Task: estimate the r2SCAN+rVV10 with HSE06 band edges result for fcc Rh(111) on an α-B$_6$O(0001) substrate (remark: this method failed a lab check: a barrier's change between two metals on one substrate).
Answer: Φ$_{Bn}$ 0.809 eV and Φ$_{Bp}$ 2.00 eV

Q: What does r2SCAN+rVV10 with HSE06 band edges give for B2 YAg(110) on a trirutile MgSb$_2$O$_6$(001) substrate (remark: this method failed a lab check: a barrier's change between two metals on one substrate)?
A: The Φ$_{Bn}$ is 0.18 eV and the Φ$_{Bp}$ is 3.09 eV.

Q: What does r2SCAN with HSE06 band edges give for Si(001) contacted by ZrN (remark: this method failed a lab check: a barrier's change between two nitrides or other such compounds on Si or Ge)?
A: The Φ$_{Bn}$ is 0.323 eV and the Φ$_{Bp}$ is 0.796 eV.

Task: estimate the r2SCAN with HSE06 band edges result for SiGe(110) contacted by Cd.
Answer: Φ$_{Bn}$ 0.86 eV and Φ$_{Bp}$ 0.18 eV

Q: What does r2SCAN with HSE06 band edges give for CdSe(000$\bar{1}$) contacted by PtSn (remark: this method failed its lab check)?
A: The Φ$_{Bn}$ is -0.10 eV and the Φ$_{Bp}$ is 1.51 eV.

Q: What does r2SCAN+rVV10 with HSE06 band edges give for bcc Cr(110) on a cubic Lu$_2$O$_3$(110) substrate (remark: this method failed a lab check: a barrier's change between two metals on one substrate)?
A: The Φ$_{Bn}$ is 1.61 eV and the Φ$_{Bp}$ is 4.11 eV.

Q: What does r2SCAN with HSE06 band edges give for Ge(111) contacted by Zr$_2$Si?
A: The Φ$_{Bn}$ is 0.538 eV and the Φ$_{Bp}$ is 0.115 eV.

Q: What does r2SCAN+rVV10 with HSE06 band edges give for fcc Pt(111) on a cubic GeTe(111) substrate (remark: this method failed a lab check: a barrier's change between two metals on one substrate)?
A: The Φ$_{Bn}$ is 0.33 eV and the Φ$_{Bp}$ is -0.05 eV.